We ran r²SCAN+rVV10 on NaPmBr$_{4}$ (space group P2/m, #10) and found that its volume of the unit cell is 195.8 Å³ and its number of atoms in the cell is 6.
When TiMoN$_{2}$ (space group P2$_{1}$/m, #11) is calculated with r2SCAN, the unit-cell volume (Z = 2) is 78.16 Å³ and the volume per atom is 9.770 Å³.
We ran SevenNet-l3i5+D3(BJ) (machine-learned potential) on ZrSiO$_{4}$ (space group P$\bar{6}$m2, #187) and found that its volume of the conventional unit cell is 286.4 Å³, its number of formula units Z is 2 and its volume per atom is 23.87 Å³.
When NiAgPd$_{2}$In$_{2}$ (space group P3m1, #156) is calculated with HSEsol, the unit-cell volume (Z = 1) is 94.36 Å³ and the volume per atom is 15.73 Å³.